First-principles data

compound	symmetry	theory	remark	result
ZrCoH3 (zirconium cobalt hydride)	Cmcm	revPBE	other calculations of this phase find no net moment	magnetic moment per formula unit 0.74 μB
LaMn2AsN2	P21/m	r²SCAN	-	net magnetic moment per f.u. 0.00 Bohr magnetons
YNi4Si2 (yttrium nickel silicide)	P42/mnm	GGA-PBE	-	net moment per formula unit 0.00 μB
MgIn2Se4 (magnesium indium selenide)	R-3m	rev-vdW-DF2	-	net magnetic moment per f.u. 0.00 Bohr magnetons
CsLa2GeCl2	P-3m1	r2SCAN+rVV10	-	total spin moment 0.00 μB/formula unit
double perovskite Nd2ZnIrO6	-	r²SCAN	4f moments left out	total magnetic moment 0.00 μB/formula unit
AcZnPO	P4/nmm	r²SCAN	-	total spin moment 0.00 μB/formula unit
Cu2HgSiSe2S2	C2	r2SCAN+rVV10	-	net moment per formula unit 0.00 μB
intermetallic Tm5Pd2Pb	I4/mcm	r²SCAN	4f moments left out	net magnetic moment 0.00 μB/formula unit
Ca2VO4 (calcium vanadium oxide)	I4/mmm	r²SCAN	the magnetic order is undecided	total magnetic moment per formula unit 1.00 μB
Y2Mo3Al	P63/mmc	GGA-PBE	-	magnetic moment 0.00 μB/formula unit
YTi3O6 (yttrium titanium oxide)	R3	GGA-PBE	another spin order may be lower	magnetic moment 2.92 μB per formula unit
Ba3PbS4 (barium lead sulfide)	I4/mmm	r²SCAN	-	total spin moment 0.00 μB per formula unit
LuSF	R-3m	r²SCAN	-	total magnetic moment 0.00 μB/formula unit
TiIn	P4/mmm	r²SCAN	-	net moment 0.00 μB/formula unit
Bi24Ga7AlO48 (bismuth gallium aluminum oxide)	Cm	r2SCANh	-	net magnetic moment 0.00 μB per formula unit